DFT results

We ran EAM (force field) on Fe2Ni (space group Pnma) (remark: doubtful: it relaxed to a cell whose proportions differ from the given one's by over 8%) and found that its volume of the conventional unit cell is 132.1 Å³ and its number of formula units Z is 4.